Simulation summary

r²SCAN+U gives VBaRbF₆ in P3m1 an E_VBM − E_VBM(opposite spin) of 3.39 eV and an opposite-spin conduction band edge above the CBM of 1.18 eV.